DFT results

Formula; Symmetry; Case; Functional; Result
tetragonal Rh₅In₄Sn; P4/mmm; 119Sn Mössbauer spectrum; DFT-r2SCAN; "δIS (Sn, rel. to CaSnO₃ or SnO₂) 1.41 mm/s; tin quadrupole splitting Δ 0.52 mm/s; Vzz(Sn) -6.31 ×10²¹ V/m²; EFG asymmetry (Sn) 0.00"
Sr5Ta6O20; P-1; -; DFT-HSE06; theoretical minimum vertical gap between the valence and conduction bands 4.38 eV